DFT results

Calculations on Li2CdSnS4 (lithium cadmium tin sulfide) [#31] with r2SCAN meta-GGA yield a formation energy of -1.01 eV/atom.
Calculations on VNi6Si (vanadium nickel silicide) [#123] with MS0 (remark: doubtful: it includes the strain energy of another functional's geometry) yield a formation energy of -0.29 eV/atom.
Calculations on CsNaCd2Sb2 (cesium sodium cadmium antimonide) [#164] with SevenNet-l3i5 (machine-learned potential) yield a formation energy of -0.39 eV/atom.
With DFT-LDA, we obtain for TiPdCu2 [Pmmn] (remark: doubtful: it includes the strain energy of another functional's geometry) a formation energy of -0.31 eV/atom.
Calculations on C1 P1 Ta3 [#63] with r2SCAN meta-GGA yield a formation energy of -0.76 eV/atom.
Calculations on O12 S4 [#114] with r2SCAN+D4 yield a formation energy of -1.15 eV/atom. Experiment gives SO3 (β, P21/c) a formation enthalpy of -454.5 kJ/mol, or -1.178 eV/atom (298 K).
With r2SCAN meta-GGA, we obtain for FeCoSi (iron cobalt silicide) [#194] (remark: doubtful) a formation energy of -0.25 eV/atom.
Calculations on Br6 Cs1 Sb1 [#12] with r2SCAN+rVV10 yield a formation energy of -0.90 eV/atom.
Calculations on K3Mo10O30 [C2/m] with r2SCAN meta-GGA yield a formation energy of -2.17 eV/atom.
Calculations on C9H6N2O2S [#2] with r2SCAN+rVV10 yield a formation energy of -0.18 eV/atom.
With DFT (PBEsol), we obtain for Ni8C (nickel carbide) [#12] a formation energy of 0.09 eV/atom.
With r2SCAN meta-GGA, we obtain for ScPt5S (scandium platinum sulfide) [#123] a formation energy of -0.63 eV/atom.